PtSi₂O₆ (P3̄)
functional: r²SCAN
D_calc: 4.44 g/cm³
energy relative to the most stable decomposition products: 46 meV atom⁻¹
E_coh: 5.74 eV per atom

In₄MgSc₃ (I4/mmm)
functional: r²SCAN+rVV10
D_calc: 5.88 g/cm³
energy relative to the most stable decomposition products: 24 meV atom⁻¹
E_coh: 3.62 eV per atom
DOS at the Fermi level: 0.47 per eV per atom